V$_3$O$_4$F$_2$ (No. 31) | r²SCAN+U | mean Bader charge (V): 2.09 e | mean Bader charge (O): -1.18 e | mean Bader charge (F): -0.78 e
Sc3HfNi8 (R3m) | r²SCAN | mean Bader charge (Sc): 1.50 e | mean Bader charge (Hf): 1.44 e | mean Bader charge (Ni): -0.74 e
Sc2Ge2O7 (Fd-3m) | r²SCAN | mean Bader charge (Sc): 2.15 e | mean Bader charge (Ge): 2.58 e | mean Bader charge (O): -1.35 e
Y$_2$PdAg (No. 11) | r²SCAN | mean Bader charge (Y): 1.62 e | mean Bader charge (Pd): -1.82 e | mean Bader charge (Ag): -1.43 e
Li$_6$Ir$_2$Ga (No. 166) | r²SCAN | mean Bader charge (Li): 0.84 e | mean Bader charge (Ir): -2.17 e | mean Bader charge (Ga): -0.71 e
Sn$_3$AsTe$_2$ (No. 15) | r²SCAN+rVV10 | mean Bader charge (Sn): 0.68 e | mean Bader charge (As): -0.80 e | mean Bader charge (Te): -0.62 e
Er$_3$Ni$_6$Si$_2$ (No. 229) | r²SCAN | mean Bader charge (Er): 1.41 e | mean Bader charge (Ni): -0.54 e | mean Bader charge (Si): -0.41 e
LiGd(CO3)2 (C2/c) | r²SCAN | mean Bader charge (Li): 0.90 e | mean Bader charge (Gd): 2.32 e | mean Bader charge (C): 2.39 e | mean Bader charge (O): -1.33 e
Zr$_5$Co$_2$Au$_2$ (No. 64) | r²SCAN | mean Bader charge (Zr): 1.42 e | mean Bader charge (Co): -1.87 e | mean Bader charge (Au): -1.68 e
Y$_3$IrAl$_3$GeSi (No. 174) | r²SCAN | mean Bader charge (Y): 1.61 e | mean Bader charge (Ir): -4.31 e | mean Bader charge (Al): 1.38 e | mean Bader charge (Ge): -2.26 e | mean Bader charge (Si): -2.39 e
HfTi3Nb (P-1) | r²SCAN | mean Bader charge (Hf): -0.13 e | mean Bader charge (Ti): 0.29 e | mean Bader charge (Nb): -0.74 e
SrCoRhAs$_2$ (No. 119) | r²SCAN | mean Bader charge (Sr): 1.44 e | mean Bader charge (Co): 0.22 e | mean Bader charge (Rh): -0.43 e | mean Bader charge (As): -0.61 e
C$_{12}$H$_{14}$O$_5$S (No. 2) | r²SCAN+rVV10 | mean Bader charge (C): 0.17 e | mean Bader charge (H): 0.08 e | mean Bader charge (O): -1.28 e | mean Bader charge (S): 3.25 e
NiCuZn (No. 107) | r²SCAN | mean Bader charge (Ni): -0.16 e | mean Bader charge (Cu): -0.05 e | mean Bader charge (Zn): 0.21 e
RbTcF$_5$ (No. 15) | r²SCAN | mean Bader charge (Rb): 0.94 e | mean Bader charge (Tc): 2.42 e | mean Bader charge (F): -0.67 e
La$_3$Mg$_5$Ag$_2$ (No. 127) | r²SCAN | mean Bader charge (La): 0.99 e | mean Bader charge (Mg): 0.49 e | mean Bader charge (Ag): -2.72 e